ScNb3(PO4)6 (R3) by r2SCAN meta-GGA => mean Sc on-site force constant 280 N/m, mean Nb on-site force constant 566 N/m, mean P on-site force constant 993 N/m, mean O on-site force constant 359 N/m
GaCr2V (Ama2) by r2SCAN meta-GGA => mean V on-site force constant 139 N/m, mean Cr on-site force constant 128 N/m, mean Ga on-site force constant 151 N/m
CsYSe2O6 (Pa-3) by r2SCAN meta-GGA => mean Cs on-site force constant 34 N/m, mean Y on-site force constant 218 N/m, mean Se on-site force constant 560 N/m, mean O on-site force constant 214 N/m
SrAg2SnSe2S2 (C2) by r2SCAN+rVV10 => mean Ag on-site force constant 57 N/m, mean Sr on-site force constant 40 N/m, mean Sn on-site force constant 219 N/m, mean Se on-site force constant 104 N/m, mean S on-site force constant 108 N/m
TmSeO3F (P21/c) by r2SCAN meta-GGA => mean Tm on-site force constant 236 N/m, mean Se on-site force constant 549 N/m, mean O on-site force constant 230 N/m, mean F on-site force constant 124 N/m
copper selenate (P21/m) by r2SCAN meta-GGA => mean Cu on-site force constant 185 N/m, mean Se on-site force constant 869 N/m, mean O on-site force constant 257 N/m
Pd25Ge9 (P-3) by r2SCAN meta-GGA => mean Pd on-site force constant 122 N/m, mean Ge on-site force constant 123 N/m
Dy4CrGa12 (Im-3m) by r2SCAN meta-GGA => mean Dy on-site force constant 122 N/m, mean Cr on-site force constant 133 N/m, mean Ga on-site force constant 82 N/m
bismuth nickel manganese oxide (C2/c) by r2SCAN+U => mean Bi on-site force constant 174 N/m, mean Ni on-site force constant 184 N/m, mean Mn on-site force constant 424 N/m, mean O on-site force constant 168 N/m
reidite (zirconium silicate) by r2SCAN meta-GGA => mean Zr on-site force constant 354 N/m, mean Si on-site force constant 627 N/m, mean O on-site force constant 305 N/m
IrNiBa2O6 (Fm-3m) by r2SCAN+U => mean Ba on-site force constant 115 N/m, mean Ni on-site force constant 138 N/m, mean Ir on-site force constant 715 N/m, mean O on-site force constant 172 N/m
t-tellurium by r2SCAN+rVV10 => mean Te on-site force constant 69 N/m
Pr3WO6(BO3) (P63) by r2SCAN meta-GGA => mean Pr on-site force constant 212 N/m, mean W on-site force constant 662 N/m, mean B on-site force constant 629 N/m, mean O on-site force constant 244 N/m
CrGeS3 (P21/m) by r2SCAN+rVV10 => mean Cr on-site force constant 192 N/m, mean Ge on-site force constant 134 N/m, mean S on-site force constant 130 N/m
InMnCuSe3 (Cm) by r2SCAN+rVV10 => mean Cu on-site force constant 62 N/m, mean Mn on-site force constant 103 N/m, mean In on-site force constant 136 N/m, mean Se on-site force constant 128 N/m
laitakarite (Bi4Se3) (R-3m) by r2SCAN+rVV10 => mean Bi on-site force constant 85 N/m, mean Se on-site force constant 64 N/m
MnCs2Se2 (Ibam) by r2SCAN+rVV10 => mean Cs on-site force constant 29 N/m, mean Mn on-site force constant 99 N/m, mean Se on-site force constant 76 N/m
MoBi2O6 (Pca21) by r2SCAN meta-GGA => mean Bi on-site force constant 180 N/m, mean Mo on-site force constant 746 N/m, mean O on-site force constant 198 N/m
Co3NiF8 (P1) by r2SCAN+U => mean Ni on-site force constant 225 N/m, mean Co on-site force constant 197 N/m, mean F on-site force constant 114 N/m
Mg5CaS6 (C2/m) by r2SCAN meta-GGA => mean Ca on-site force constant 118 N/m, mean Mg on-site force constant 72 N/m, mean S on-site force constant 107 N/m
InTe (R3m) by r2SCAN+rVV10 => mean In on-site force constant 109 N/m, mean Te on-site force constant 96 N/m
CaB2S4 (Pbcn) by r2SCAN meta-GGA => mean Ca on-site force constant 50 N/m, mean B on-site force constant 315 N/m, mean S on-site force constant 207 N/m
V3RbCs2F12 (P-1) by r2SCAN+U => mean Cs on-site force constant 27 N/m, mean Rb on-site force constant 52 N/m, mean V on-site force constant 405 N/m, mean F on-site force constant 121 N/m
RbVOF3 (Pbam) by r2SCAN+U => mean Rb on-site force constant 34 N/m, mean V on-site force constant 568 N/m, mean O on-site force constant 283 N/m, mean F on-site force constant 123 N/m